formula, space group, case, functional, remark, result
AlF3, P4/nmm, interstitial Al, DD-RSH-CAM, -, ε(0/-) − Ev 12.51 eV; Ec − ε(0/-) 2.78 eV
TiSrN₂, P4/nmm, "carbon at the nitrogen position (C_{N}), site 2a at 0.75 0.25 0", HSE06, further charges may be stable, ε(3+/-) − Ev 0.65 eV; Ec − ε(3+/-) 1.30 eV
MgO, Fm-3m, N on O's site next to Ti on Mg's site, HSE06, -, ε(2+/+) − Ev 0.39 eV; Ec − ε(2+/+) 6.16 eV; ε(+/0) − Ev 4.07 eV; Ec − ε(+/0) 2.47 eV; ε(0/-) − Ev 6.12 eV; Ec − ε(0/-) 0.42 eV
Ba2BiInS5, Cmc21, Sn on Bi's site, HSE06, -, ε(+/-) − Ev 1.37 eV; Ec − ε(+/-) 0.90 eV
W₂Ba₃O₉, R3̄c, barium self-interstitial (Baᵢ), HSE06, further charges may be stable, ε(2+/0) − Ev 3.88 eV; Ec − ε(2+/0) 1.13 eV
molybdenite (MoS₂), P6₃/mmc, oxygen–rhenium defect pair (O_{S}–Re_{Mo}), HSE06, -, ε(+/0) − Ev 0.91 eV; Ec − ε(+/0) 0.53 eV
InGa3N4, P-43m, In vacancy, HSE06, -, ε(0/-) − Ev 1.49 eV; Ec − ε(0/-) 0.65 eV; ε(-/2-) − Ev 1.99 eV; Ec − ε(-/2-) 0.15 eV
2H-WSe2, P63/mmc, N on Se's site next to Nb on W's site, HSE06, -, ε(0/-) − Ev 0.36 eV; Ec − ε(0/-) 1.09 eV; ε(-/2-) − Ev 0.84 eV; Ec − ε(-/2-) 0.60 eV
beta-MoMgO₄, -, "lithium at the magnesium position (Li_{Mg}), site 4g at 0 0.18 0", r²SCAN with HSE06 band edges, -, ε(0/-) − Ev 1.38 eV; Ec − ε(0/-) 3.82 eV
BeNa₂B₂O₅, C2/c, boron vacancy (V_{B}), r²SCAN with HSE06 band edges, -, ε(-/2-) − Ev 4.19 eV; Ec − ε(-/2-) 2.57 eV; ε(2-/3-) − Ev 4.94 eV; Ec − ε(2-/3-) 1.82 eV
ZnHgS₂, Cm, "sulfur on the mercury site (S_{Hg}), site 2a at 0 0 0", r²SCAN with HSE06 band edges, further charges may be stable, ε(2+/+) − Ev 0.09 eV; Ec − ε(2+/+) 1.43 eV; ε(+/0) − Ev 0.70 eV; Ec − ε(+/0) 0.82 eV
ZrHfO₄, Pc, "aluminum–vacancy defect pair (Al_{Zr}–V_{O}), an ordered alloy", HSE06, -, ε(2+/+) − Ev 0.68 eV; Ec − ε(2+/+) 4.90 eV; ε(+/0) − Ev 4.11 eV; Ec − ε(+/0) 1.47 eV; ε(0/-) − Ev 4.35 eV; Ec − ε(0/-) 1.23 eV
TiO₂ glass, -, "cadmium at the titanium position (Cd_{Ti}), mean over sites", HSE06, this method failed its lab check; a learned potential made the glass, ε(0/2-) − Ev 1.89 eV; Ec − ε(0/2-) 2.35 eV
Bi₃TeO₉B, P6₃, cobalt at the tellurium position (Co_{Te}), HSE06, -, ε(3-/4-) − Ev 2.56 eV; Ec − ε(3-/4-) 1.47 eV
AlGa₇O₁₂, P1̄, interstitial hydrogen (Hᵢ), HSE06, further charges may be stable, ε(+/-) − Ev 4.31 eV; Ec − ε(+/-) 0.06 eV
MgSeO4, Pnma, Li on Mg's site, HSE06, -, ε(+/0) − Ev 0.88 eV; Ec − ε(+/0) 4.75 eV; ε(0/-) − Ev 0.93 eV; Ec − ε(0/-) 4.69 eV